Calculated properties

## triclinic Tl₂USb₂S₆ (P1̄)
r2SCAN+rVV10 results
electron mass (at 2° from b): 6.0 m_e

## monoclinic NpS₂I₂ (C2/m)
r2SCAN+rVV10 results
electron mass (at 4° from [101]): 15 m_e
electron mass (along b): 17 m_e
electron mass (at 4° from [10−1]): 18 m_e

## Fr2RbMnO4 (Imm2)
r2SCAN+U results
electron mass (along b): 2.4 m_e
electron mass (along a): 5.6 m_e
electron mass (along c): 5.9 m_e

## Ba7Ti2Nb4O21 (R-3m)
r2SCAN results
electron mass (in the ab plane): 1.3 m_e

## monoclinic NpO₂Br (P2₁/m)
r2SCAN+rVV10 results
electron mass (along b): 2.7 m_e
electron mass (along a): 2.8 m_e

## Ho5Tc2O12 (C2/m)
r2SCAN results
electron mass (along b): 14 m_e
electron mass (at 6° from a): 20 m_e
electron mass (at 6° from the normal to the ab plane): 32 m_e

## tetragonal NaTlF₂ (sodium thallium fluoride) (P4/nmm)
r2SCAN+rVV10 results
electron mass (in the ab plane): 0.62 m_e
electron mass (along c): 0.65 m_e

## CaAgP3O9 (P-1)
r2SCAN results
electron mass (normal to the ab plane): 0.59 m_e
electron mass (at 2° from b): 0.64 m_e
electron mass (at 5° from a): 0.67 m_e

## Na4HgAs2 (R-3m)
r2SCAN+rVV10 results
electron mass (in the ab plane): 0.31 m_e
electron mass (along c): 0.15 m_e

## BaMg2As2 (Fddd)
r2SCAN+rVV10 results
electron mass (along a): 0.16 m_e
electron mass (along c): 0.51 m_e
electron mass (along b): 0.79 m_e

## tetragonal RuBi₄I₂ (ruthenium bismuth iodide) (I4/m)
r2SCAN+rVV10 results
electron mass (in the ab plane): 0.77 m_e
electron mass (along c): 0.65 m_e

## monoclinic Ca₃SeO₆ (P2₁/c)
r2SCAN results
electron mass (along b): 0.90 m_e
electron mass (at 3° from the normal to the ab plane): 0.95 m_e
electron mass (at 3° from a): 1.5 m_e

## monoclinic K₂TcO₄ (potassium technetium oxide) (C2/m)
r2SCAN results
electron mass (at 11° from the normal to the ab plane): 23 m_e
electron mass (along b): 27 m_e
electron mass (at 11° from a): 34 m_e

## C10H8AgN3O2 (P2/c)
r2SCAN+rVV10 results
electron mass (at 3° from c): 2.3 m_e
electron mass (along b): 3.9 m_e
electron mass (at 3° from the normal to the bc plane): 8.2 m_e

## trigonal ZnPtPuO₆ (zinc platinum plutonium oxide) (P3̄1c)
r2SCAN results
electron mass (in the ab plane): 27 m_e

## monoclinic Na₄Sr₂SiP₄ (Cc)
r2SCAN results
electron mass (at 2° from the normal to the bc plane): 0.27 m_e
electron mass (along b): 0.29 m_e
electron mass (at 2° from c): 0.65 m_e